r²SCAN, quasi-harmonic to first order, at constant pressure, with the electrons' part, if any run on ordered Hf0.375Zr0.625N in P-3m1 finished: r2SCAN isobaric heat capacity at room temperature = 39.0 J/(mol K)
DFT-r2SCAN run on Sr3O2F in Cmcm finished: formation energy relative to the convex hull = 100 meV per atom, cohesive energy per atom = 4.93 eV atom⁻¹, density of states at the Fermi level = 0.13 per eV per atom, γ_band = 1.86 mJ/(mol K²), crystallographic density Dx = 3.80 g cm⁻³
DFT-r2SCAN run on FeMoTa2 in P4/mmm finished: formation energy relative to the convex hull = 55 meV per atom, cohesive energy per atom = 6.64 eV atom⁻¹, density of states at the Fermi level = 0.64 per eV per atom, γ_band = 6.00 mJ/(mol K²), crystallographic density Dx = 13.75 g cm⁻³, formation energy per atom including spin-orbit coupling = -0.100 eV atom⁻¹
PBEsol+DMFT run on GaCo2Sc3 in P4/mmm, -3.6% uniaxial strain along [001], other dimensions held finished: linear specific heat coefficient γ = 16.440 mJ/(mol K²)
DFT-r2SCAN run on Au3LaSb2 in P-1 finished: formation energy relative to the convex hull = 84 meV per atom, cohesive energy per atom = 3.74 eV atom⁻¹, density of states at the Fermi level = 0.15 per eV per atom, γ_band = 2.16 mJ/(mol K²), crystallographic density Dx = 11.36 g cm⁻³, formation energy per atom including spin-orbit coupling = -0.527 eV atom⁻¹
r²SCAN+rVV10 run on Ba5O4 in I4/m finished: formation energy relative to the convex hull = 62 meV per atom, cohesive energy per atom = 4.96 eV atom⁻¹, density of states at the Fermi level = 0.31 per eV per atom, γ_band = 6.66 mJ/(mol K²), crystallographic density Dx = 5.80 g cm⁻³
r²SCAN, quasi-harmonic to first order, at constant pressure, with the electrons' part, if any run on MgCo2O4 (magnesium cobaltite) in R3m finished: r2SCAN isobaric heat capacity at room temperature = 128.1 J/(mol K)
ab initio molecular dynamics (r²SCAN, at a learned potential's melting point) run on CsCl-type ZnDy finished: enthalpy of fusion from ab initio molecular dynamics = 37.6 kJ/mol, volume expansion on melting ΔV/Vs = 5.9 %, volume per atom of the crystalline phase at the predicted melting temperature (DFT-MD) = 23.38 A^3/atom, density ρ in the molten state at the predicted melting temperature (ab initio MD) = 7.65 g cm⁻³, liquid-phase diffusion constant ⟨D⟩ averaged over all atoms at the computed melting point, from DFT-MD = 1.6 10⁻⁵ cm²/s, AIMD density of states at the Fermi level of the liquid at the calculated melting point = 0.82 per eV and atom
PBEsol+DMFT run on Al4AgNi3 in P4/mmm, (110) surface plane, 4.1 Å film finished: linear specific heat coefficient γ = 16.568 mJ/(mol K²)
r²SCAN+rVV10 run on amorphous Si50La31Zr19 oxynitride with 39% N (remark: a learned potential made the glass) finished: vibrational entropy S_vib at room temperature = 2.12 k_B per atom, zero-point vibrational energy (ZPVE) = 83.4 meV per atom
a learned potential, quasi-harmonic to first order, at constant pressure, without any electrons' part, on a structure that the potential relaxed and DFT didn't run on PtRhCa2P2 in Pmc21 finished: constant-pressure heat capacity at room temperature from a machine-learning potential = 138.0 J/(mol K)
r²SCAN+rVV10 run on amorphous S61Sb21Si18 (remark: a learned potential made the glass) finished: vibrational entropy S_vib at room temperature = 3.78 k_B per atom, zero-point vibrational energy (ZPVE) = 44.6 meV per atom
r²SCAN+U run on CrScCu2O4 in P-3m1 finished: entropy of lattice vibrations at 50 K = 14.4 J/(mol K), entropy of lattice vibrations at 100 K = 45.6 J/(mol K), entropy of lattice vibrations at 200 K = 108.0 J/(mol K), entropy of lattice vibrations at 298 K = 162.4 J/(mol K), entropy of lattice vibrations at 600 K = 281.6 J/(mol K), entropy of lattice vibrations at 1000 K = 379.2 J/(mol K)
DFT-r2SCAN run on AlRuCoTi in F-43m finished: entropy of lattice vibrations at 50 K = 2.4 J/(mol K), entropy of lattice vibrations at 100 K = 17.2 J/(mol K), entropy of lattice vibrations at 200 K = 58.0 J/(mol K), entropy of lattice vibrations at 298 K = 90.8 J/(mol K), entropy of lattice vibrations at 600 K = 155.6 J/(mol K), entropy of lattice vibrations at 1000 K = 205.6 J/(mol K)
DFT-r2SCAN run on CoZr2Si in Pmc21 finished: formation energy relative to the convex hull = 70 meV per atom, cohesive energy per atom = 5.82 eV atom⁻¹, density of states at the Fermi level = 0.52 per eV per atom, γ_band = 4.88 mJ/(mol K²), crystallographic density Dx = 6.40 g cm⁻³
DFT-r2SCAN run on Al3CuP2Se2 in P-4m2 finished: CV at 50 K = 40.0 J/(mol K), CV at 100 K = 91.2 J/(mol K), CV at 200 K = 150.4 J/(mol K), CV at 298 K = 173.6 J/(mol K), CV at 600 K = 192.0 J/(mol K), CV at 1000 K = 196.8 J/(mol K)